Computed values

- monoclinic Cu2CdSnSe3S in Cm, no. 8: r2SCAN + spin-orbit coupling (remark: The undoped crystal's own electrons and holes change the coefficient by 10 μV/K or more up to 10¹⁹ per cm³ at 300 K, up to 10²⁰ at 600 K and up to 10²⁰ at 900 K, and the second set's often at heavier doping and lower temperature too. Those values, of which some even have their sign reversed, hang on the gap, and on giving electrons and holes the same relaxation time. r2SCAN usually makes a gap too narrow. HSE06 gives these bands a gap of 0.71 eV) thermoelectric power of the undoped crystal along its least conducting principal axis at room temperature -110 uV/K, thermoelectric power of the undoped crystal along its least conducting principal axis at 600 K -70 uV/K, thermoelectric power of the undoped crystal along its least conducting principal axis at 900 K -53 uV/K
- BaCu2SnSeS3 in P1: r2SCAN + spin-orbit coupling (remark: The undoped crystal's own electrons and holes change the coefficient by 10 μV/K or more up to 10¹⁸ per cm³ at 900 K, and the second set's often at heavier doping and lower temperature too. Those values hang on the gap, and on giving electrons and holes the same relaxation time. r2SCAN usually makes a gap too narrow. HSE06 gives these bands a gap of 1.97 eV) undoped thermopower at 600 K with ∇T along the direction of best electrical conduction -509 uV/K, undoped thermopower at 900 K with ∇T along the direction of best electrical conduction -320 uV/K, thermoelectric power of the undoped crystal along its second-best conducting axis at 600 K -761 uV/K, thermoelectric power of the undoped crystal along its second-best conducting axis at 900 K -496 uV/K, thermoelectric power of the undoped crystal along its least conducting principal axis at 600 K -901 uV/K, thermoelectric power of the undoped crystal along its least conducting principal axis at 900 K -616 uV/K
- orthorhombic Ag2SnTeS2 in Cmc2_1, no. 36: HSE06 + spin-orbit coupling intrinsic S at 600 K -602 uV/K, intrinsic S at 900 K -397 uV/K
- β-molybdenum disilicide in P6_222, no. 180: r2SCAN + spin-orbit coupling (remark: The undoped crystal's own electrons and holes change the coefficient by 10 μV/K or more up to 10¹⁹ per cm³ at 300 K, up to 10²⁰ at 600 K and up to 10²⁰ at 900 K, and the second set's often at heavier doping and lower temperature too. Those values hang on the gap, and on giving electrons and holes the same relaxation time. HSE06 gives these bands a gap of 0.54 eV) intrinsic S at room temperature -20 uV/K, intrinsic S at 600 K 2 uV/K, intrinsic S at 900 K 31 uV/K
- tetragonal AgCuHgSiS4 in I-4, no. 82: r2SCAN + spin-orbit coupling (remark: The undoped crystal's own electrons and holes change the coefficient by 10 μV/K or more up to 10¹⁸ per cm³ at 600 K and up to 10¹⁹ at 900 K, and the second set's often at heavier doping and lower temperature too. Those values, of which some even have their sign reversed, hang on the gap, and on giving electrons and holes the same relaxation time. r2SCAN usually makes a gap too narrow. HSE06 gives these bands a gap of 1.45 eV) intrinsic S at 600 K -372 uV/K, intrinsic S at 900 K -262 uV/K
- monoclinic AgIrS2 in P2_1/m, no. 11: r2SCAN + spin-orbit coupling (remark: The undoped crystal's own electrons and holes change the coefficient by 10 μV/K or more up to 10¹⁸ per cm³ at 900 K, and the second set's often at heavier doping and lower temperature too. Those values hang on the gap, and on giving electrons and holes the same relaxation time. r2SCAN usually makes a gap too narrow. HSE06 gives these bands a gap of 1.82 eV) intrinsic S at 600 K -401 uV/K, intrinsic S at 900 K -310 uV/K
- tetragonal strontium trisulfide in P-42_1m, no. 113: r2SCAN + spin-orbit coupling intrinsic S at 900 K -445 uV/K
- orthorhombic silicon monosulfide in Cmc2_1, no. 36: r2SCAN + spin-orbit coupling (remark: The undoped crystal's own electrons and holes change the coefficient by 10 μV/K or more up to 10¹⁹ per cm³ at 600 K and up to 10¹⁹ at 900 K, and the second set's often at heavier doping and lower temperature too. Those values, of which some even have their sign reversed, hang on the gap, and on giving electrons and holes the same relaxation time. r2SCAN usually makes a gap too narrow. HSE06 gives these bands a gap of 0.83 eV) Seebeck tensor component Saa at room temperature without doping -546 uV/K, Seebeck tensor component Saa at 600 K without doping -306 uV/K, Seebeck tensor component Saa at 900 K without doping -218 uV/K, Seebeck coefficient along b at zero doping and T = 300 K 433 uV/K, Seebeck coefficient along b at zero doping and T = 600 K 314 uV/K, Seebeck coefficient along b at zero doping and T = 900 K 270 uV/K
- tetragonal BiZnO2F in P4mm, no. 99: r2SCAN + spin-orbit coupling intrinsic S at 900 K -306 uV/K
- hexagonal Na6WP4 in P6_3mc, no. 186: r2SCAN + spin-orbit coupling (remark: The undoped crystal's own electrons and holes change the coefficient by 10 μV/K or more up to 10¹⁸ per cm³ at 900 K, and the second set's often at heavier doping and lower temperature too. Those values hang on the gap, and on giving electrons and holes the same relaxation time. r2SCAN usually makes a gap too narrow. HSE06 gives these bands a gap of 1.80 eV) Seebeck tensor component Saa at 900 K without doping -114 uV/K, Seebeck coefficient Sc of the undoped material at 900 K -53 uV/K
- WMo2Te4Se2 in P3m1: HSE06 + spin-orbit coupling intrinsic S at 600 K -356 uV/K, intrinsic S at 900 K -282 uV/K
- monoclinic La2N2S in C2/c, no. 15: HSE06 + spin-orbit coupling undoped thermopower at 600 K with ∇T along the direction of best electrical conduction 551 uV/K, undoped thermopower at 900 K with ∇T along the direction of best electrical conduction 432 uV/K, thermoelectric power of the undoped crystal along its second-best conducting axis at 600 K -676 uV/K, thermoelectric power of the undoped crystal along its second-best conducting axis at 900 K -528 uV/K, thermoelectric power of the undoped crystal along its least conducting principal axis at 600 K -971 uV/K, thermoelectric power of the undoped crystal along its least conducting principal axis at 900 K -677 uV/K
- monoclinic YSc2In3Se6 in C2/m, no. 12: r2SCAN + spin-orbit coupling (remark: The undoped crystal's own electrons and holes change the coefficient by 10 μV/K or more up to 10¹⁸ per cm³ at 600 K and up to 10¹⁹ at 900 K, and the second set's often at heavier doping and lower temperature too. Those values hang on the gap, and on giving electrons and holes the same relaxation time. r2SCAN usually makes a gap too narrow) thermoelectric power of the undoped crystal along its least conducting principal axis at room temperature 132 uV/K, thermoelectric power of the undoped crystal along its least conducting principal axis at 600 K 49 uV/K, thermoelectric power of the undoped crystal along its least conducting principal axis at 900 K 40 uV/K
- HgCdTe2 in Cm: r2SCAN + spin-orbit coupling (remark: The undoped crystal's own electrons and holes change the coefficient by 10 μV/K or more up to 10¹⁸ per cm³ at 300 K, up to 10¹⁹ at 600 K and up to 10²⁰ at 900 K, and the second set's often at heavier doping and lower temperature too. Those values, of which some even have their sign reversed, hang on the gap, and on giving electrons and holes the same relaxation time. r2SCAN usually makes a gap too narrow. HSE06 gives these bands a gap of 0.45 eV) thermoelectric power of the undoped crystal along its least conducting principal axis at room temperature -178 uV/K, thermoelectric power of the undoped crystal along its least conducting principal axis at 600 K -114 uV/K, thermoelectric power of the undoped crystal along its least conducting principal axis at 900 K -94 uV/K
- monoclinic zirconium triselenide in P2_1/m, no. 11: r2SCAN + spin-orbit coupling (remark: The undoped crystal's own electrons and holes change the coefficient by 10 μV/K or more up to 10¹⁸ per cm³ at 600 K and up to 10¹⁹ at 900 K, and the second set's often at heavier doping and lower temperature too. Those values, of which some even have their sign reversed, hang on the gap, and on giving electrons and holes the same relaxation time. r2SCAN usually makes a gap too narrow. HSE06 gives these bands a gap of 0.93 eV) thermoelectric power of the undoped crystal along its least conducting principal axis at room temperature 42 uV/K, thermoelectric power of the undoped crystal along its least conducting principal axis at 600 K 111 uV/K, thermoelectric power of the undoped crystal along its least conducting principal axis at 900 K 124 uV/K
- monoclinic Bi2Te2S in P2_1/m, no. 11: r2SCAN + spin-orbit coupling (remark: The undoped crystal's own electrons and holes change the coefficient by 10 μV/K or more up to 10¹⁹ per cm³ at 300 K, up to 10²⁰ at 600 K and up to 10²¹ at 900 K, and the second set's often at heavier doping and lower temperature too. Those values, of which some even have their sign reversed, hang on the gap, and on giving electrons and holes the same relaxation time. r2SCAN usually makes a gap too narrow. HSE06 gives these bands a gap of 0.18 eV) intrinsic S at room temperature -173 uV/K, intrinsic S at 600 K -161 uV/K, intrinsic S at 900 K -149 uV/K